{"compound": "γ-CoV2O6", "space_group": "P-1", "system": "(010) surface, ending in O (out of 3 O) over 2 O (out of 3 O) and V, from the bulk band edges", "method": "HSE06", "surface ionization potential [eV]": 7.93}
{"compound": "Ag3AlIn4La2", "space_group": "No. 115", "method": "r²SCAN", "unscreened intraband plasma energy [eV]": 4.36, "smallest principal value of unscreened ħω_p [eV]": 3.33, "lowest bulk plasmon energy [eV]": 11.38, "LSPR quality factor −ε′/ε″ (λ = 633 nm)": 0.16, "solar absorptance of an opaque sample [%]": 42, "daylight transmittance of a 10 nm film [%]": 27}
{"compound": "Ba2BiO6Sb", "space_group": "No. 12", "system": "La_Ba", "method": "r2SCAN with HSE06 band edges", "(-/+) charge transition level above the VBM [eV]": 2.60}
{"compound": "In2O6Te", "space_group": "No. 150", "system": "Cl_O, Wyckoff position 6g (0.22, 0.46, 0.71), chemical potential limit giving the lowest defect formation energy", "method": "r2SCAN with HSE06 band edges", "remark": "further charges may be stable", "ΔHf (EF = E_VBM + Eg/2) [eV]": 1.05}